Calculated properties

| crystal | theory | remark | n-type SBH [eV] | p-type SBH [eV] |
|---|---|---|---|---|
| cubic MgAu(110)/cubic CdTe(110) stack | r²SCAN+rVV10 with HSE06 band edges | this method failed a lab check: a barrier's change between two metals on one substrate | 0.29 | 1.00 |
| ScGe/6H-SiC(0001) | r²SCAN with HSE06 band edges | this method failed its lab check | 1.07 | 1.84 |